Calculations on MoB2 in R-3m with optB86b-vdW yield a formation energy of -0.3 eV/atom. As measured, MoB2 (hexagonal, P6/mmm) has a formation enthalpy of -96.2 kJ/mol (298 K).
With DFT-PBEsol, we obtain for Mn6Cu2LiTe9 in Cm, #8 a formation energy of 0.0 eV/atom.
With DFT (r2SCAN), we obtain for ZrMo2Al4 in I4/mmm a formation energy of -0.4 eV/atom.
With r2SCAN+rVV10, we obtain for dibarium nitride in Fd-3m, #227 a formation energy of -0.6 eV/atom.
Calculations on Sc2TeSe2 in Immm, #71 with DFT (r2SCAN) yield a formation energy of -1.8 eV/atom.
Calculations on HgCd7SeTe7 in R3m, #160 with hybrid DFT (HSE06) (remark: doubtful: it includes the strain energy of another functional's geometry) yield a formation energy of -0.6 eV/atom.
With MACE-MPA-0 (machine-learned potential), we obtain for FeRu3 in C2/m (remark: not the ground state) a formation energy of 0.1 eV/atom.
With r2SCAN+U, we obtain for SnV2O5 in C2/c a formation energy of -2.3 eV/atom.
Calculations on LiNbO3-type MgTiO3 in R3c with DFT (r2SCAN) yield a formation energy of -3.2 eV/atom. In the lab, MgTiO3 (R-3) shows a formation enthalpy of -1571.1 kJ/mol (298 K).
Calculations on Mo2AcSrO8 in I-4m2, #119 with r2SCAN+U yield a formation energy of -2.7 eV/atom.
Calculations on Co2Ga3 in P-3m1 with DFT (LDA) yield a formation energy of -0.4 eV/atom.
Calculations on Rh2Ta in Immm, #71 with BEEF-vdW yield a formation energy of -0.4 eV/atom.
Calculations on GaTlSSe in P63mc, #186 with vdW-DF-cx (remark: doubtful: it includes the strain energy of another functional's geometry) yield a formation energy of -0.4 eV/atom.
With DFT (r2SCAN), we obtain for AuAgP3 in C2/m, #12 a formation energy of -0.1 eV/atom.
With DFT (r2SCAN), we obtain for Sn4MnMg in I4/mcm, #140 a formation energy of 0.0 eV/atom.
Calculations on ZnAg3La in I4mm, #107 with DFT (r2SCAN) yield a formation energy of -0.2 eV/atom.
Calculations on InRuMn2 in F-43m, #216 with DFT-PBEsol yield a formation energy of 0.2 eV/atom.
With DFT (r2SCAN), we obtain for Sn4IrRh in P4/mmm, #123 a formation energy of -0.3 eV/atom.
Calculations on Ga6InN7 in R3, #146 with hybrid DFT (HSE06) yield a formation energy of -0.4 eV/atom.
Calculations on platinum manganese in P4/mmm, #123 with DFT-PBEsol yield a formation energy of -0.4 eV/atom.
Calculations on Pd3Co in Pnma, #62 with DFT (r2SCAN) yield a formation energy of 0.0 eV/atom.
With r2SCAN+rVV10, we obtain for C8H12O2 in P-1, #2 a formation energy of -0.3 eV/atom.
With DFT (r2SCAN), we obtain for MgIrZn in Amm2 (remark: doubtful: it includes the strain energy of another functional's geometry) a formation energy of -0.4 eV/atom.
Calculations on CrAuF7 in C2/c, #15 with r2SCAN+U+rVV10 yield a formation energy of -1.9 eV/atom.
With DFT-PBEsol, we obtain for perovskite lanthanum rhodium oxide a formation energy of -2.2 eV/atom.
With DFT (r2SCAN), we obtain for Y2CuAgO4 in P-6m2 (1 + 1 superlattice) a formation energy of -2.6 eV/atom.
With hybrid DFT (HSE06), we obtain for Ba3Ga2O6 in I4/mmm (remark: doubtful: it includes the strain energy of another functional's geometry) a formation energy of -2.4 eV/atom.
Calculations on C11H11F2NO3 in P21, #4 with r2SCAN+rVV10 yield a formation energy of -0.5 eV/atom.
Calculations on Mn2RbBr6 in C2/m, #12 with r2SCAN+U+rVV10 yield a formation energy of -1.2 eV/atom.
Calculations on GaAgK2As2 in Ibam, #72 with r2SCAN+rVV10 yield a formation energy of -0.5 eV/atom.
With DFT (r2SCAN), we obtain for CuHfSi2 in P4/nmm, #129 a formation energy of -0.5 eV/atom.
With hybrid DFT (HSE06), we obtain for Hg2Cd3SSe4 in R3m, #160 a formation energy of -0.6 eV/atom.